Calculated properties

formula, space group, method, result
Cr6Cu2CN, Fm-3m, DFT (PBE), volume of the unit cell (Z = 4) 439.2 Å³
TiSb2, I4/mcm, DFT (PBEsol), cell volume V (Z = 4) 251.5 Å³
Ti2Si2MoC5, R3m, PET-MAD-S 1.6 (machine-learned potential), unit cell volume (hexagonal axes) 358.4 Å³; number of atoms in the cell 30
YBi2ScO6, P1, DFT (r2SCAN), volume of the unit cell (20 atoms) 304.7 Å³